Calculated properties

Formula; Method; Unit cell volume [Å³]; Number of formula units Z
CuAu-I GaAlAs2; MACE-MPA-0 (machine-learned potential); 94.22; 1